RPBE gives the (1 1 2) surface of tetragonal ordered Ga0.5Al0.5Sb (P-4m2) an O adsorption energy (RPBE) of -0.07 eV, a RPBE-calculated adsorption energy E_ads for CO of -0.43 eV and a RPBE ΔΔE_ads (O − CO) of 0.36 eV.
r2SCAN+D3(BJ) gives an atomically thin sheet of rhombohedral ZrSn2Se6 (zirconium tin selenide) (R-3) (2 monolayers) a cleavage energy Ecl of 0.31 J/m².
r2SCAN+rVV10 predicts that the (3 2 1) surface of α-CsCl (Pm-3m) (CsCl termination above CsCl, from the bulk band edges) has a valence band maximum below the vacuum level of 6.08 eV. As measured, CsCl (Pm-3m) has a surface ionisation energy of 7.71 eV (photoelectric threshold).
DFT (PBEsol) gives trigonal Nb5WC3 (niobium tungsten carbide) (P3m1) a mean atomic volume of 13.5 Å³/atom.
PET-OMAD-S (machine-learned potential) predicts that orthorhombic CdMg3S3Se (Pmm2) has a K0 of 54 GPa.
DFT (PBEsol) gives orthorhombic Ca2ThTe2S2 (Cmmm) a mean atomic volume of 29.9 Å³/atom.
DFT (r2SCAN) gives hexagonal YHSe (P-6m2) (temperature: 600 K) a median MFP of heat-carrying phonons of 24 nm, a median group speed of heat-conducting phonon modes of 2.7 km s⁻¹ and a median τ of heat-carrying phonons of 8.8 ps.
r2SCAN+SOC predicts that monoclinic Ag2Ga2TeSe3 (C2) (remark: The undoped crystal's own electrons and holes change the coefficient by 10 μV/K or more up to 10¹⁸ per cm³ at 900 K, and the second set's often at heavier doping and lower temperature too. Those values hang on the gap, and on giving electrons and holes the same relaxation time. r2SCAN usually makes a gap too narrow. HSE06 gives these bands a gap of 1.29 eV) has an intrinsic carrier conc. (T = 600 K) of 5.6e+15 per cm³ and an intrinsic carrier conc. (T = 900 K) of 1.7e+17 per cm³.